KCeNiS3 (space group Cmcm) by r²SCAN + spin-orbit coupling -> orbital contribution to the Ce magnetic moment with spins oriented along the c axis -0.110 Bohr magnetons, orbital contribution to the Ni magnetic moment with spins oriented along the c axis 0.092 Bohr magnetons, Ce orbital magnetic moment (spin quantization axis along a) -0.113 Bohr magnetons, Ni orbital magnetic moment (spin quantization axis along a) 0.065 Bohr magnetons
Ge1−xCx (x = 0.027) (space group Fd-3m), random solid solution by HSE06 hybrid DFT -> calculated band gap including spin-orbit coupling 0.50 eV
LaOS (space group Cmce), S vacancy by r²SCAN with HSE06 band edges -> number of unpaired electrons (q = 0) 0.00, number of unpaired electrons (q = -1) 1, number of unpaired electrons (q = -2) 0.00
ScRu5Ga6 (space group Immm) by r2SCAN meta-GGA -> per-atom electron population of the occupied Sc(3d) states 1.9, centroid of the occupied Sc 3d PDOS (EF = 0) -2.56 eV, per-atom electron population of the occupied Ru(4d) states 7.5, centroid of the occupied Ru 4d PDOS (EF = 0) -2.27 eV, per-atom electron population of the occupied Ga(4s) states 1.0, centroid of the occupied Ga 4s PDOS (EF = 0) -7.61 eV
CdGa4As4Se (space group R3m), V(As), Wyck. 3a, frac. coords. 0 0 0.05 by r²SCAN with HSE06 band edges (remark: further charges may be stable) -> E(+/3+) - E_VBM 0.07 eV, E_CBM - E(+/3+) 1.04 eV, E(0/+) - E_VBM 0.59 eV, E_CBM - E(0/+) 0.52 eV, E(−/0) - E_VBM 0.75 eV, E_CBM - E(−/0) 0.36 eV
CsNaSnF6 (space group Pbcn) by HSE06 hybrid DFT -> calculated Eg (direct) 7.84 eV, calculated band gap including spin-orbit coupling 7.84 eV, calculated direct band gap with SOC 7.84 eV
Gd3Ni13B2 (space group P6/mmm) by r2SCAN meta-GGA -> elastic stiffness constant C11 267 GPa, elastic stiffness constant C12 111 GPa, elastic stiffness constant C13 110 GPa, elastic stiffness constant C33 312 GPa, elastic stiffness constant C44 75.1 GPa
Y4In2Se7 (space group P21/m) by r2SCAN meta-GGA -> formation energy per atom -1.7 eV per atom
CsYO2 (space group P63/mmc) by r²SCAN shifted to the HSE06 gap -> refractive index n (λ → ∞) 1.91, optical permittivity ε_opt 3.65, index of refraction at 589 nm 1.95, long-wavelength Δn 0.042, birefringence (λ = 589 nm) 0.041, Abbe coefficient 38
BaIr4In6 (space group I-42m) by r2SCAN meta-GGA -> elastic stiffness constant C11 147 GPa, elastic stiffness constant C12 88.8 GPa, elastic stiffness constant C13 89.7 GPa, elastic stiffness constant C33 165 GPa, elastic stiffness constant C44 38.3 GPa, elastic stiffness constant C66 25.2 GPa
Ba2Bi2O2Te3 (space group C2/m) by r²SCAN+rVV10 -> splitting of the top two valence bands 0.44 eV
Mn2Pt3Zn (space group P4/mmm) by r²SCAN + spin-orbit coupling -> magnetocrystalline anisotropy K 0.54 MJ/m³, magnetocrystalline anisotropy energy 0.15 meV per magnetic atom
Y3Ga5SiO14 (space group P3) by r2SCAN meta-GGA -> electron effective mass 0.41 mₑ
NiIrO4 (space group Cmmm) by r²SCAN+U -> bulk modulus divided by modulus of rigidity 2.20, longitudinal wave speed cL 6.04 km/s, shear sound velocity 3.22 km/s, Debye-averaged speed of sound 3.59 km/s, Debye characteristic temperature 491 K, κ_min 1.5 W/m-K
Ni9AlSi2 (space group P4/mmm) by r2SCAN meta-GGA -> DOS(EF) 0.62 per eV per atom
wurtzite aluminium antimonide by r²SCAN+rVV10 -> ρ 4.23 g/cm^3, energy above the lowest-energy combination of other phases 7 meV per atom, E_coh per atom 3.50 eV per atom; vs experimental value: AlSb (F-43m): cohesive energy = 3.6 eV per atom; AlSb (cubic, F-43m): density = 4.26 g/cm³ (298 K)
SrZnNCl (space group Cm) by GGA-PBEsol -> relative permittivity εr (electronic contribution, averaged over directions) 5.902, direction-averaged n(0) 2.429
Ca2MnNbO6 (space group P21/c) by r²SCAN+U -> ρ 4.61 g/cm^3
InAl3As4 (space group P-43m), Al(i), in the growth regime where the defect forms most readily by r²SCAN with HSE06 band edges (remark: further charges may be stable) -> formation energy (charge +3, Fermi level at VBM) 0.36 eV, formation energy (charge +2, Fermi level at VBM) 1.31 eV, formation energy (charge +1, Fermi level at VBM) 2.40 eV, formation energy (charge 0, Fermi level at VBM) 4.48 eV
CsGdCoO3 (space group Cmcm) by r2SCAN meta-GGA -> Curie–Weiss temperature -124 K
ZnBeS2 (space group I-42d) by r2SCAN meta-GGA -> frequency of the highest phonon mode 595 cm⁻¹, zone-center wavenumber νLO of the highest longitudinal mode 595 cm⁻¹, average phonon frequency 305 cm⁻¹, Debye temp. (from avg. phonon frequency) 585 K, widest phononic band gap 126 cm⁻¹, zero-point vibrational energy (ZPVE) 56.7 meV per atom
VW3Mo6 (space group P21/m) by r2SCAN meta-GGA -> mean Bader basin volume V_Bader of V 10.8 Å3, mean Bader basin volume V_Bader of W 16.6 Å3, mean Bader basin volume V_Bader of Mo 15.7 Å3
silicon oxide phosphate (space group R-3) by r2SCAN meta-GGA -> n-type DOS effective mass 0.55 mₑ, conduction band effective density of states Nc at 300 K 1e+19 cm⁻³, energy separation between the two lowest conduction bands 1.44 eV, effective mass of a hole (m*h) 6.7 mₑ, density of states effective mass of holes 9.0 mₑ, effective density of states in the valence band at 300 K 6.8e+20 cm⁻³
ilmenite magnesium metastannate, at a temperature of 600 K by r2SCAN meta-GGA -> frequency ω at which the normalized cumulative κL of 100 nm grains reaches 50% 94 cm⁻¹, frequency ω at which the normalized cumulative κL of 100 nm grains reaches 90% 288 cm⁻¹
cobalt distannide (space group I4/mcm), uniaxially strained by +1.5% along [110] by DFT-LDA -> near-Fermi-level density of states (DOS, window half-width ≈ 0.2 eV) 0.509 states/eV per atom, strain energy 2.231 meV per atom, σ_uniaxial (tensile > 0) 2.774 GPa
ZnPtF6 (space group R-3), (0001)-oriented surface, terminated by half a layer of Zn over 3 F by r2SCAN meta-GGA -> specific surface energy 0.8 J m-2
Mn4CoCu7Al4 (space group P-43m) by MACE-MPA-0 (machine-learned potential) -> bulk modulus K 124 GPa
Ca2Co3Ir2B4 (space group Fmmm) by r2SCAN meta-GGA -> ħω_p 2.98 eV, RMS Fermi velocity 2.77 ×10⁵ m/s, ρ·λ 17.5 ×10⁻¹⁶ Ω m², smallest intraband plasma frequency 2.62 eV, max. plasma freq. 3.54 eV, resistivity–mean free path product along the best axis 13.4 ×10⁻¹⁶ Ω m²
C30H30N6O4 (space group P-1) by r²SCAN+rVV10 shifted to the HSE06 gap -> refractive index n (λ → ∞) 2.56, optical permittivity ε_opt 6.54, long-wavelength Δn 1.090, birefringence (λ = 589 nm) 1.770, threshold energy for direct absorption of 1 per micrometer 0.54 eV, calculated absorption onset relative to the band gap 0.09 eV
NaAuTe (space group P63/mmc), holes by r²SCAN + spin-orbit coupling (remark: The undoped crystal's own electrons and holes change the coefficient by 10 μV/K or more up to 10²⁰ per cm³ at 300 K, up to 10²⁰ at 600 K and up to 10²⁰ at 900 K, and the second set's often at heavier doping and lower temperature too. Those values, of which some even have their sign reversed, hang on the overlap, and on giving electrons and holes the same relaxation time. r2SCAN can close a real gap) -> S (900 K, doping 1e+18 cm⁻³) -44 μV/K, S (900 K, doping 1e+19 cm⁻³) -39 μV/K, S (900 K, doping 1e+20 cm⁻³) 16 μV/K, S (900 K, doping 1e+21 cm⁻³) 79 μV/K
Mg6ZrO8 (space group Fm-3m) by HSE06 hybrid DFT -> V/N 10 A^3/atom
RuBrCl2 (space group Ama2) by r²SCAN+rVV10 -> minimum ruthenium–chlorine bond distance d_min 2.35 Å, minimum ruthenium–bromine bond distance d_min 2.48 Å